Computed values

DyNi2P2 [I4/mmm] | r²SCAN | mean net atomic charge of Dy from Bader analysis: 1.64 e | mean net atomic charge of Ni from Bader analysis: -0.04 e | mean net atomic charge of P from Bader analysis: -0.78 e
NH3BH3 [Cmc21] | HSE | calculated minimum vertical gap between the valence and conduction bands: 7.68 eV | calculated band gap in the presence of spin-orbit coupling: 7.43 eV